DFT results

r²SCAN gives Sc5SbAs4 (I4/m) an elastic constant (C16) of 17.4 GPa.
r²SCAN gives MnAu<sub>6</sub>Ge (I4/mmm, tetragonal) an interband ε2 (3 eV) of 15 and an interband ε2 (5 eV) of 6.2.
r²SCAN gives dhcp FeH (P63/mmc) (remark: elastically unstable) an elastic constant (C11) of 188 GPa, an elastic constant (C12) of 226 GPa, an elastic constant (C13) of 97.8 GPa, an elastic constant (C33) of 212 GPa and an elastic constant (C44) of 36.9 GPa.
r²SCAN gives CaRhSi<sub>2</sub> (Pnma, orthorhombic) an absorption of a small sphere in water (400 to 700 nm) of 23 μm²/μm³ and an absorption of a small sphere in water (700 to 1350 nm) of 5.1 μm²/μm³.